Computed values

RbCrO3Cl (P21/c), (10-1) surface, ending in Cl over half a plane of O, Cr (out of CrO), Rb (out of RbO), O (out of RbO), O (out of CrO), Cl, half a plane of O and CrO, from the bulk band edges by DFT-HSE06 => CBM depth below vacuum 4.51 eV
ZnFeIrO<sub>6</sub> (zinc iron iridium oxide) (No. 163), (0001) slab, outermost layer Zn, subsurface 3 O, from the bulk band edges by DFT-r2SCAN => CBM depth below vacuum 4.90 eV
ordered Mg<sub>0.4</sub>Cd<sub>0.6</sub>S<sub>0.6</sub>Se<sub>0.4</sub>(100) surface (No. 44), 6.2 Å thick film by HISS => CBM depth below vacuum 3.45 eV
Ba<sub>8</sub>Bi<sub>4</sub>OF<sub>2</sub>(001) surface (No. 139), outermost layer Ba, subsurface Bi, from the bulk band edges by DFT-HSE06 => CBM depth below vacuum 1.84 eV